Simulation summary

PBEsol predicts that CdMgS2 in R3m has an elastic stiffness constant C33 of 92.83 GPa, an elastic stiffness constant C44 of 15.20 GPa, a νH of 0.365, a polycrystalline longitudinal sound velocity of 4.843 km s⁻¹, an isotropic aggregate VS of 2.235 km s⁻¹ and a Debye temperature derived from elastic moduli of 261.1 K.

PBEsol with the coupling to phonons gives hexagonal TaAgS2 in P-6m2 a Sommerfeld coefficient of 2.64 mJ/(mol K²).

r²SCAN+U predicts that rhombohedral WVFeO7 in R3 has a mass per unit volume of 3.80 g/cm^3 and an E_compound − E_competing phases of 40 meV/atom.

PBE predicts that tetragonal SnTl4Te3 in I4/mcm has a formation energy per atom of -0.3 eV atom⁻¹.